crystal & space group & case & method & remark & result \\
\hline
Ba2Rh3O8 & C2/m & - & r²SCAN & - & EFG V_zz (Ba) -14.7 ×10²¹ V/m²; EFG asymmetry parameter η at the Ba site 0.65; absolute value of the nuclear quadrupole coupling constant of barium 84.1 MHz; max. NQR freq. (Ba) 44.9 MHz \\
Cd₄Zn₂Se₅Te & Cm & neutral zinc vacancy (V_Zn) (next to 2 Se and 2 Te), 36-atom simulation cell & r²SCAN & - & mean outward NN displacement Δr around the defect -0.122 Å; largest displacement of a host atom 0.154 Å \\
BaLaRe₂N₆ & P4/mmm & - & r²SCAN & - & magnetic moment 0.0 μB per atom \\
Ge(SO₃)₂ & P2₁/c & substitutional aluminum impurity at the germanium site (Al_Ge) & r2SCAN with HSE06 band edges & further charges may be stable & ZPL (e⁻ capture at q = 0) 2.89 eV; reorganization energy for electron capture by the q = 0 defect 1.66 eV; mean phonon energy ħω for electron capture at q = 0 95 meV; Huang–Rhys factor S (lower bound, electron capture, q = 0) 17.5; classical ΔE_b for nonradiative electron capture at charge 0 0.23 eV; photoluminescence peak energy for radiative recombination of a conduction-band electron with the defect in charge state 0 1.23 eV \\
K2ZnGeCl6 & R3 & -1.5% biaxial strain in the (10-10) plane & B3LYP & - & softest optical mode frequency at q = 0 (negative if unstable) 35.74 1/cm \\
Pd8Ga2As & C2/m & - & r²SCAN & metallic, and in good metals electrons carry most of the heat & Pugh ratio (K/G) 4.74; P-wave velocity V_P 4.33 km/s; shear wave velocity 1.76 km/s; average sound velocity 1.99 km/s; θ_D 239 K; minimum lattice thermal conductivity 0.71 W/m-K \\
C32H16F12N6O4S8Zn & P-1 & - & r2SCAN+rVV10 & - & formation enthalpy -0.4 eV/atom \\
Ba₅Re₃O₁₅Br & P6₃cm & - & r²SCAN & - & m_n* parallel to the (001) plane 38 m_e; m_e* along c 24 m_e \\
Rb3Ho3US8 & R-3m & - & HSE06 & 4f levels left out & calculated smallest direct band-gap energy E_g,dir 2.75 eV \\
InGa₇Se₆S₂ & P3m1 & +2% [112̄0] uniaxial strain & r2SCAN+D3(BJ) & - & strain energy 2.687 meV/atom; σ_uniaxial (tensile > 0) 1.727 GPa \\
CaNi₂B₂ & C2/c & - & r²SCAN & - & resistivity × MFP, worst axis 87.6 ×10⁻¹⁶ Ω m² \\
SrPdPtGa₅ & Imm2 & - & r²SCAN & - & unscreened Drude ħω_p 5.04 eV; minimum Drude plasma frequency over polarization directions 4.33 eV; lowest plasmon energy 13.77 eV; −Re(ε)/Im(ε) at a wavelength of 633 nm 0.55; total solar absorptance of an opaque surface 34 %; light transmittance τ_v of a 10 nm layer 22 % \\
Ti₃CoIr₂ & P4/mmm & - & r²SCAN & - & real part of the relative permittivity at 633 nm 13; absorptive part ε_2 of the complex permittivity for 633 nm light 27 \\
LiTcO₂F₄ & P4̄2₁m & - & r2SCAN+rVV10 & - & calculated smallest direct band-gap energy E_g,dir 3.00 eV \\
Al₃RhS₆ & R3̄ & - & r²SCAN & - & 3p orbital population per Al atom (occupied states) 1.7; 4d orbital population per Rh atom (occupied states) 7.8; normalized first moment of the occupied Rh 4d projected density of states about the VBM -2.42 eV; 3p orbital population per S atom (occupied states) 4.6; normalized first moment of the occupied S 3p projected density of states about the VBM -2.89 eV \\
Ca₂Ni₄ZnP₃ & P4̄m2 & neutral nickel vacancy (V_Ni) (site 2 of 3), pure-element reservoirs, 30-atom supercell & HSE06 & doubtful: it includes the strain energy of another functional's geometry & formation energy E_f 1.2 eV \\